With r2SCAN, we obtain for Al5Fe6Mo in Immm a volume of 13 Å³/atom.
With r2SCAN+rVV10, we obtain for 61.4SiO2·20.5Li2O·18.1GeO2 glass (remark: a learned potential made the glass) a mean Born charge (Ge) of 3.27 e, a mean Born charge (Li) of 1.06 e, a mean Born charge (O) of -1.66 e and a mean Born charge (Si) of 3.18 e.
With r2SCAN+rVV10, we obtain for BaBiHK2 in P4/mmm an electron density of states mass of 0.71 m_e, an effective density of conduction states at 300 K of 1.5e+19 per cm³, a distance to the next conduction band of 0.00 eV, a hole mass of 0.32 m_e, a hole density of states mass of 0.86 m_e and an effective density of valence states at 300 K of 2e+19 per cm³.
Calculations on CoF6K2Li in Immm with r2SCAN+U shifted to the HSE06 gap yield an onset of direct absorption at 10 per μm of 5.07 eV, a direct absorption at 589 nm of 0.00 per μm and an efficiency of an ideal solar cell 0.5 μm thick by direct absorption of 0.0 %.
Calculations on PtSe3W in R-3m with r2SCAN+rVV10 yield a density of 9.44 g/cm³, an energy above competing phases of 143 meV/atom, a cohesive energy of 4.90 eV/atom and a states at Fermi level of 0.46 per eV per atom.
Calculations on AgIn3Sb2Te2 in P-4m2 ((001) biaxial strain, ε = +3%) with HISS+SOC yield an energy relative to the unstrained cell of 10.74 meV/atom and a mean in-plane stress, positive in tension of 1.671 GPa.
With PBEsol, we obtain for Ba2Li3Se2Te2 in I4/mmm a density of states within about 0.2 eV of the Fermi level of 0.178 states/eV per atom.
Calculations on C4CaSe4 in I41/amd with AM05 yield a volume of 27 Å³/atom.
With r2SCAN, we obtain for Hf6PSn2 in P-62m (remark: metallic, and in good metals electrons carry most of the heat) a bulk over shear modulus of 1.99, a longitudinal sound speed of 4.31 km/s, a transverse sound speed of 2.36 km/s, a mean sound speed of 2.63 km/s, a Debye temperature of 286 K and a minimum lattice thermal conductivity of 0.67 W/(m K).
Calculations on NbRh2Sb2Y in Pmn21 with r2SCAN yield an electron mass (along c) of 0.55 m_e, an electron mass (along a) of 0.90 m_e and an electron mass (along b) of 2.0 m_e.
With r2SCAN+U, we obtain for the MnNi3O6 (10-14) surface in R3 (remark: may be polar) a surface energy of 1.5 J/m2.
With HSE06, we obtain for a Te interstitial (Te_i) in BaO6PdTe in P312 (remark: further charges may be stable) a transition level above valence band (+1/0) of 2.26 eV and a transition level below conduction band (+1/0) of 1.05 eV.